GaN7Sc7 in No. 63 by r²SCAN -> unit cell volume (Z = 4) 720.0 Å³, volume per atom 12.00 Å³
InTe3Y in No. 12 by r²SCAN+rVV10 -> unit cell volume 720.0 Å³, number of atoms in the cell 20
NiAl in P213 by LDA -> unit cell volume 93.37 Å³, number of formula units Z 4, volume per atom 11.67 Å³
AgAlGeO4 in No. 82 by PBEsol -> unit cell volume (42 atoms) 595.2 Å³
Pb3Si5 in No. 160 by PBE -> unit cell volume (hexagonal axes) 672.3 Å³, number of atoms in the cell 24
CuRuTi2 in No. 123 by PET-OMAD-S (machine-learned potential) -> unit cell volume 56.32 Å³, number of formula units Z 1, volume per atom 14.08 Å³
AlN3SiZn in No. 4 by PBEsol -> unit cell volume (12 atoms) 124.2 Å³, volume per atom 10.35 Å³
MgCu2B2 in I4/mmm by LDA -> unit cell volume (Z = 2) 101.4 Å³
BN in P-6m2 by vdW-DF-cx -> unit cell volume 34.96 Å³, number of formula units Z 2, volume per atom 8.741 Å³
Au2COSi in No. 38 by PBEsol -> unit cell volume 273.8 Å³, number of formula units Z 4
Hf2La2O7 in No. 4 by SevenNet-0 (machine-learned potential) -> unit cell volume 634.4 Å³, number of atoms in the cell 44
CuS4SrTa in No. 11 by PBEsol -> unit cell volume (Z = 2) 350.7 Å³